Simulation summary

LiPN2 (I-42d) was studied in r2SCANh, where its total magnetic moment equals 0.00 μB per formula unit.
Within r2SCAN, ZnInGa2As3Te (Cmc2_1) is found to have a total magnetic moment of 0.00 μB per formula unit.
Within HISS, Sc2Mn2PbSi (Imma) (remark: another spin order may be lower) is found to have a total magnetic moment of 7.75 μB per formula unit.
Within r2SCAN, CuIn2Se3Br (P1) is found to have a total magnetic moment of 0.00 μB per formula unit.
NaNiMn3O8 (Cm) was studied in r2SCAN (remark: another spin order may be lower), where its total magnetic moment equals 10.00 μB per formula unit.
Within r2SCAN, NiIr2Ge6 (Immm) is found to have a total magnetic moment of 0.00 μB per formula unit.
Within r2SCAN+D3(BJ), HfMoVS6 (P312) (remark: another spin order may be lower) is found to have a total magnetic moment of 3.00 μB per formula unit.
Ir2RhCo9 (P-62m) was studied in r2SCAN (remark: another spin order may be lower), where its total magnetic moment equals 18.33 μB per formula unit.
Within PBEsol, Mn2Co4Au2N (I4/mmm) (remark: another spin order may be lower) is found to have a total magnetic moment of 10.48 μB per formula unit.
Within r2SCAN, Pt3Ag5Ga (P-3m1) is found to have a total magnetic moment of 0.00 μB per formula unit.
Li3Cr2VO6 (C2/m) was studied in r2SCAN+U, where its total magnetic moment equals 0.00 μB per formula unit.
La2Ir2Si2I (I4/mmm) was studied in r2SCAN+rVV10, where its total magnetic moment equals 0.00 μB per formula unit.